DFT results

lanthanum orthoferrite (LaFeO3), ion: O, by: vacancy, directions: 1 | r2SCAN+U (on a learned potential's structures, which DFT didn't relax again where its forces were small, with any size correction from that potential's own relaxations) | migration barrier for O by vacancies along the easiest path 0.57 eV
C8H7NO2S (space group P2_1/c, no. 14) | r2SCAN+rVV10 | volume 10.5 Å³/atom
CaIn2Sn2 (space group Cmcm, no. 63) | r2SCAN meta-GGA | interband ε2 (3 eV) 7.6 | interband ε2 (5 eV) 3.2
CaNiAl9 (space group P6_3/mmc, no. 194) | r2SCAN meta-GGA | plasma energy 4.7 eV | root mean square Fermi speed 0.73 ×10⁶ m/s | states of both spins at Fermi level 0.28 per eV per atom | electron phonon coupling lambda 0.34 | transport electron phonon coupling 0.34 | phonon energy below which half of the transport coupling lies 21 meV
CuAu4 (space group I4/mmm, no. 139) | r2SCAN meta-GGA (remark: metallic, and in good metals electrons carry most of the heat) | electronic thermal conductivity by Wiedemann Franz at 300 K 220 W/(m K) | bulk over shear modulus 7.64 | longitudinal sound speed 3.24 km/s | transverse sound speed 1.08 km/s | mean sound speed 1.23 km/s | Debye temperature 145 K | minimum lattice thermal conductivity 0.47 W/(m K)
BaTe2 (space group C2/c, no. 15) | r2SCAN+rVV10 | volume 40.4 Å³/atom
Te (space group Pm-3m, no. 221), 6 GPa | vdW-DF3-opt2 | density of states within about 0.2 eV of the Fermi level 0.504 states/eV per atom | mean Fermi velocity 16.83 10⁵ m/s
alpha-AlF3, H_i | HSE06 hybrid DFT | transition level above valence band (+1/0) 6.86 eV | transition level below conduction band (+1/0) 3.66 eV | transition level above valence band (0/-1) 7.86 eV | transition level below conduction band (0/-1) 2.67 eV
SrAu2O4 (space group I4_1/a, no. 88), free holes | r2SCAN with spin–orbit coupling | Seebeck coefficient at 300 K (doping 1e+18 per cm³) 679 μV/K | Seebeck coefficient at 300 K (doping 1e+19 per cm³) 483 μV/K | Seebeck coefficient at 300 K (doping 1e+20 per cm³) 298 μV/K | Seebeck coefficient at 300 K (doping 1e+21 per cm³) 166 μV/K
KF·2H2O (space group Pmc2_1, no. 26), K_i, at the defect's most favorable μ limit | r2SCAN+rVV10 with HSE06 band edges (remark: further charges may be stable) | formation energy with Fermi level at valence band top (charge +1) -2.86 eV
Sr2MgPd3Zn4 (space group P-4m2) | r2SCAN meta-GGA | interband ε2 (3 eV) 6.2 | interband ε2 (5 eV) 2.6
cubic BaFeO3 (space group Pm-3m, no. 221), Ge_Fe, 1/7 substitution | HSE06 hybrid DFT (remark: doubtful: the result may have an error that comes from the set-up or the analysis) | largest spin moment on one atom 3.499 μB
Pt4ZnGa3Ge4 (space group P-43m, no. 215) | r2SCAN meta-GGA | lowest optical phonon at the zone centre (negative if imaginary) 73.01 cm⁻¹
K2PaNpN4 (space group P2/m) | r2SCAN meta-GGA | electron mass (along b) 2.4 m_e | electron mass (at 16° from a) 2.5 m_e | electron mass (at 16° from the normal to the ab plane) 12 m_e
MnPt7 (space group R-3m, no. 166) | OFR2 (remark: doubtful) | density of states within about 0.4 eV of the Fermi level 1.007 states/eV per atom
HfZr2TaN4 (space group P2/m, no. 10) | r2SCAN meta-GGA | reflectance (450 nm) 82 % | reflectance (550 nm) 90 % | reflectance (633 nm) 93 % | reflectance (650 nm) 93 %